DFT results

When tetragonal MgPt₂Ga [P4/mmm] is calculated with r²SCAN, the solar absorptance αs (flat surface) is 36 %, the localized surface plasmon resonance quality factor −ε1/ε2 at 800 nm is 0.88, the reflectivity R(λ = 800 nm) is 65 %, the visible light transmittance of a film 10 nm thick is 34 % and the difference in reflectivity between polarization directions at a wavelength of 800 nm is 37 points.
We ran r²SCAN on B2 ScRu [Pm-3m] and found that its solar absorptance αs (flat surface) is 38 %, its localized surface plasmon resonance quality factor −ε1/ε2 at 633 nm is 0.00, its reflectivity R(λ = 633 nm) is 28 %, its visible light transmittance of a film 10 nm thick is 38 %, its difference in reflectivity between polarization directions at a wavelength of 633 nm is 0 points and its mean imaginary relative permittivity ε″ due to interband transitions in the 800–2500 nm range is 7.1.
When Ba8Pd3 [R-3] is calculated with r²SCAN, the solar absorptance αs (flat surface) is 50 %, the visible light transmittance of a film 200 nm thick is 0.0 %, the reflectivity R(λ = 633 nm) is 45 %, the localized surface plasmon resonance quality factor −ε1/ε2 at 633 nm is 0.18 and the difference in reflectivity between polarization directions at a wavelength of 633 nm is 5 points.
When rhombohedral Sr₃Mg₂Au₂Te₂ [R-3m] is calculated with r²SCAN+rVV10, the solar absorptance αs (flat surface) is 53 %.
When tetragonal Hf₅Te₄ [I4/m] is calculated with r²SCAN, the solar absorptance αs (flat surface) is 49 %, the localized surface plasmon resonance quality factor −ε1/ε2 at 633 nm is 0.04, the reflectivity R(λ = 633 nm) is 48 %, the visible light transmittance of a film 10 nm thick is 37 %, the difference in reflectivity between polarization directions at a wavelength of 633 nm is 15 points and the principal plasma energy ratio ħω_p,mid/ħω_p,max is 0.99.
When TiAlB4 [P6/mmm] is calculated with r²SCAN, the solar absorptance αs (flat surface) is 47 %, the localized surface plasmon resonance quality factor −ε1/ε2 at 555 nm is 0.00, the reflectivity R(λ = 555 nm) is 47 %, the visible light transmittance of a film 10 nm thick is 27 %, the difference in reflectivity between polarization directions at a wavelength of 555 nm is 5 points and the principal plasma energy ratio ħω_p,mid/ħω_p,max is 0.90.
We ran r²SCAN on marcasite-type nickel diantimonide and found that its solar absorptance αs (flat surface) is 39 %, its localized surface plasmon resonance quality factor −ε1/ε2 at 555 nm is 0.00, its reflectivity R(λ = 555 nm) is 62 %, its visible light transmittance of a film 10 nm thick is 12 % and its difference in reflectivity between polarization directions at a wavelength of 555 nm is 4 points.
When tetragonal Li₂Cd₃PbBi₄ [P4/mmm] is calculated with r²SCAN, the solar absorptance αs (flat surface) is 12 %, the localized surface plasmon resonance quality factor −ε1/ε2 at 633 nm is 2.20, the reflectivity R(λ = 633 nm) is 87 %, the visible light transmittance of a film 10 nm thick is 23 %, the difference in reflectivity between polarization directions at a wavelength of 633 nm is 4 points and the principal plasma energy ratio ħω_p,mid/ħω_p,max is 1.
When tetragonal Ba₂Mg₂Hg [I4/mmm] is calculated with r²SCAN, the solar absorptance αs (flat surface) is 30 %, the localized surface plasmon resonance quality factor −ε1/ε2 at 555 nm is 1.29, the reflectivity R(λ = 555 nm) is 67 %, the visible light transmittance of a film 10 nm thick is 51 %, the difference in reflectivity between polarization directions at a wavelength of 555 nm is 36 points and the principal plasma energy ratio ħω_p,mid/ħω_p,max is 1.